Calculations on Nb5Cr4Fe in P4/mmm, No. 123 with DFT (r2SCAN) yield a bare plasma frequency ω_pl of 5.06 eV, a Fermi-surface rms average of v_F of 4.56 ×10⁵ m/s, a figure of merit ρ_0λ of 9.74 ×10⁻¹⁶ Ω m², a ħω_p,min of 4.11 eV, a largest intraband plasma frequency of 5.47 eV and a figure of merit ρλ along the optimal transport axis of 8.27 ×10⁻¹⁶ Ω m². With DFT-LDA, we obtain for MnCo2Al4 in R-3m, No. 166 a magnetic moment per atom of 0.43 μ_B/atom. Calculations on Mo substituting for V (next to 6 N) in Zr4V2C3N3 in P3m1 (1 in 6) with r2SCAN+rVV10 yield a substitution energy of 1.31 eV. Calculations on a crystalline MoNi gate on a-ZrO2, interfacial oxygen 4.5 nm⁻² with r2SCAN with HSE06 band edges (remark: a learned potential made the glass; doubtful) yield a Schottky barrier height for holes of 3.384 eV. With DFT (r2SCAN), we obtain for Sr5Ga6 in Cmmm, No. 65 a G-modulus of 21.6 GPa, a Young's modulus of 53.7 GPa, a Poisson's ratio (μ) of 0.24, a density of 4.34 g/cc, an incompressibility K of 34.2 GPa and a universal anisotropy factor A_U of 0.43. With hybrid DFT (HSE06), we obtain for tetragonal Ag2CdI4 in I-42m, No. 121 a calculated energy band gap of 2.82 eV. Calculations on C2H8IN in C2/m with r2SCAN+D4 yield a calculated minimum direct band gap of 5.039 eV. Calculations on Sr2Au6ZnAl in C2/m, No. 12 with DFT (r2SCAN) yield an intensity reflection coefficient at 450 nm of 62 %, an intensity reflection coefficient at 550 nm of 62 %, an intensity reflection coefficient at 633 nm of 65 % and an intensity reflection coefficient at 650 nm of 66 %.